Q: What does r2SCAN meta-GGA give for LaInAl3 in No. 74?
A: The interband ε2 (0.5 eV) is 81, the interband ε2 (0.75 eV) is 59, the interband ε2 (1 eV) is 50, the interband ε2 (1.25 eV) is 53, the interband ε2 (1.5 eV) is 47 and the interband ε2 (2 eV) is 30.

Q: What does r2SCAN meta-GGA give for tetragonal LiYF4?
A: The energy above hull is 0.0 meV/atom, the cohesive energy is 5.59 eV/atom and the density is 4.00 g/cm³.
Measurements on it find a density of 3.99 g/cm³ (tetragonal, single crystal, undoped).

Task: estimate the r2SCAN+SOC result for LaMnC2 in No. 38.
Answer: spin magnetisation 0.46 T

Task: estimate the r2SCAN meta-GGA result for Mg2CoRuAs2 in No. 72.
Answer: log moment slope with log volume 2.47 and hydrostatic bulk modulus 108 GPa

Q: What does r2SCAN+rVV10 give for CuAlSnF7 in No. 129?
A: The calculated least direct gap is 0.83 eV.

Task: estimate the r2SCAN+rVV10 result for KCmNb6Cl18 in No. 146.
Answer: band centre from the valence band top (filled shells, Nb 4d) -3.20 eV, electrons per atom (filled shells, Cl 3p) 5.3 and band centre from the valence band top (filled shells, Cl 3p) -4.40 eV

Q: What does HSE06 hybrid DFT give for polar orthorhombic HfO2 in No. 29 (uniaxial strain ∥ [001]: -2.25%)?
A: The longest distance from O to its first shell of neighbours is 2.234 Å and the mean transverse strain is 0.494 %.

Task: estimate the DD-RSH-CAM result for an iron-on-antimony substitution (FeSb) in BaSbO2Cl in No. 63.
Answer: transition level above valence band (+1/0) 0.71 eV, transition level below conduction band (+1/0) 4.37 eV, transition level above valence band (0/-1) 1.38 eV and transition level below conduction band (0/-1) 3.70 eV

Task: estimate the r2SCAN+rVV10 result for Na2OsBr6 in No. 14.
Answer: volume 27 Å³ per atom

Q: What does r2SCAN meta-GGA give for Pd3AgAu3 in No. 176?
A: The states at the Fermi level per eV per atom of its element (Pd 4d) is 0.42, the states at the Fermi level per eV per atom of its element (Ag 4d) is 0.060 and the states at the Fermi level per eV per atom of its element (Au 5d) is 0.10.

Q: What does r2SCAN+rVV10 give for MgHgTe2 in P-4m2?
A: The net magnetic moment is 0.0 μB per atom.

Q: What does DFT-LDA give for LiHf2Cl6 in No. 162?
A: The formation energy is -1.8 eV per atom.

Task: estimate the r2SCAN meta-GGA result for CuMnS2 in No. 122.
Answer: reflectance (450 nm) 24 %, reflectance (550 nm) 16 %, reflectance (633 nm) 6 % and reflectance (650 nm) 5 %

Q: What does PET-OMat-S (machine-learned potential) give for Mg2Zn3CdS2Se4 in No. 1 (biaxially strained by -3% in the (100) plane)?
A: The lowest optical phonon at the zone centre (negative if imaginary) is 48.89 cm⁻¹.

Task: estimate the r2SCAN+U result for K3AgPu2O9 in No. 164.
Answer: electrons per atom (filled shells, K 3p) 6.0, band centre from the valence band top (filled shells, K 3p) -12.24 eV, electrons per atom (filled shells, Ag 4d) 9.6, band centre from the valence band top (filled shells, Ag 4d) -2.08 eV, electrons per atom (filled shells, Pu 6d) 1.6 and band centre from the valence band top (filled shells, Pu 6d) -3.85 eV

Task: estimate the r2SCAN meta-GGA result for CaPdSn3 in No. 107.
Answer: states at the Fermi level per eV per atom of its element (Ca 3d) 0.18, states at the Fermi level per eV per atom of its element (Pd 4d) 0.14, states at the Fermi level per eV per atom of its element (Sn 5s) 0.045 and states at the Fermi level per eV per atom of its element (Sn 5p) 0.30